Simulation summary

According to r2SCAN, a dilute Hf solute in IrSn4 (space group P3121) (remark: it replaces Sn) has a solution energy E_sol at solute saturation of 0.96 eV and a solute-induced volume change of -3.7 Å³ per solute atom.
At the r2SCAN level, Zr as a dilute alloying solute in L12 ScAl3 (space group Pm-3m, no. 221) (remark: it replaces Sc) shows a solution energy E_sol at solute saturation of -0.01 eV and a solute-induced volume change of -0.3 Å³ per solute atom.
At the r2SCAN level, Te as a dilute alloying solute in beta-Mo2N (remark: it replaces Mo) shows a solution energy E_sol at solute saturation of 3.89 eV and a solute-induced volume change of 11.3 Å³ per solute atom.
At the r2SCAN level, Sr as a dilute alloying solute in CsCl-type FeCo (remark: it replaces Fe) shows a solution energy E_sol at solute saturation of 4.94 eV, a solute-induced volume change of 15.7 Å³ per solute atom and an impurity moment μ_imp of -0.1 μ_B.
According to r2SCAN, In as a dilute alloying solute in Ti8AlC4 (space group I4/m, no. 87) (remark: it replaces Al) has a solution energy E_sol at solute saturation of -0.31 eV and a solute-induced volume change of 3.3 Å³ per solute atom.
According to r2SCAN, Si as a dilute alloying solute in NiPd2Te2 (space group Ibam, no. 72) (remark: it replaces Te) has a solution energy E_sol at solute saturation of 1.31 eV and a solute-induced volume change of -7.8 Å³ per solute atom.
At the r2SCAN level, Al as a dilute alloying solute in orthorhombic Ag3Sn (remark: it replaces Sn) shows a solution energy E_sol at solute saturation of 0.24 eV and a solute-induced volume change of -8.4 Å³ per solute atom.
According to r2SCAN, a dilute Au solute in ε-FeSi (space group P213) (remark: it replaces Fe) has a solution energy E_sol at solute saturation of 1.64 eV and a solute-induced volume change of 8.6 Å³ per solute atom.
At the r2SCAN level, a dilute Se solute in CoRu7 (space group P-6m2) (remark: it replaces Ru) shows a solution energy E_sol at solute saturation of 2.25 eV and a solute-induced volume change of 2.7 Å³ per solute atom.
According to r2SCAN, Mn as a dilute alloying solute in ScNiSn (space group P-62m, no. 189) (remark: it replaces Sc) has a solution energy E_sol at solute saturation of 0.47 eV, a solute-induced volume change of -4.0 Å³ per solute atom and an impurity moment μ_imp of 4.1 μ_B.
At the r2SCAN level, Zr as a dilute alloying solute in FeAl6 (space group Cmcm, no. 63) (remark: it replaces Al) shows a solution energy E_sol at solute saturation of 1.33 eV and a solute-induced volume change of 8.3 Å³ per solute atom.
At the r2SCAN level, Cu as a dilute alloying solute in CaPtAl (space group Pnma, no. 62) (remark: it replaces Pt) shows a solution energy E_sol at solute saturation of 0.12 eV and a solute-induced volume change of 0.5 Å³ per solute atom.
According to r2SCAN, Ge as a dilute alloying solute in D8m W5Si3 (remark: it replaces Si) has a solution energy E_sol at solute saturation of 0.52 eV and a solute-induced volume change of 2.0 Å³ per solute atom.
At the r2SCAN level, dilute boron on the silicon site in YAg2Si2 (space group I4/mmm, no. 139) shows a solution energy E_sol at solute saturation of 1.39 eV and a solute-induced volume change of -10.0 Å³ per solute atom.
According to r2SCAN, a dilute Sr solute in CoRu (space group Pmma) (remark: it replaces Ru) has a solution energy E_sol at solute saturation of 3.74 eV and a solute-induced volume change of 13.6 Å³ per solute atom.
At the r2SCAN level, Ag as a dilute alloying solute in Heusler Co2MnSi (remark: it replaces Co) shows a solution energy E_sol at solute saturation of 1.79 eV, a solute-induced volume change of 10.9 Å³ per solute atom and an impurity moment μ_imp of 0.1 μ_B.
According to r2SCAN, a dilute Si solute in WC-type MoN (space group P-6m2) (remark: it replaces N) has a solution energy E_sol at solute saturation of 2.81 eV and a solute-induced volume change of 10.5 Å³ per solute atom.
According to r2SCAN, La as a dilute alloying solute in Zr3CuO (space group Cmcm, no. 63) (remark: it replaces Zr) has a solution energy E_sol at solute saturation of 1.63 eV and a solute-induced volume change of 9.7 Å³ per solute atom.